DFT results

DFT (PBEsol) run on PbSiGe₆ (I4̄) finished: mean atomic volume = 24.3 A^3/atom
DFT (r2SCAN) run on Au₅Pd₂La₄ (P2/m) finished: mean atomic volume = 24.6 A^3/atom